Simulation summary

Task: estimate the r²SCAN+rVV10 result for AlO(OH) [Pmn21].
Answer: conventional cell volume 56.00 Å³ and number of formula units Z 2

Q: What does r²SCAN give for In$_2$SrF$_8$ [C2/m, monoclinic]?
A: The volume of the unit cell (Z = 2) is 267.1 Å³.

Task: estimate the PBEsol result for InYSbAsO$_8$ [I$\bar{4}$m2, tetragonal].
Answer: volume of the unit cell (24 atoms) 318.5 Å³

Q: What does PBEsol give for Ti$_2$N$_2$O [Cmc2$_1$, orthorhombic]?
A: The unit cell volume (20 atoms) is 325.4 Å³.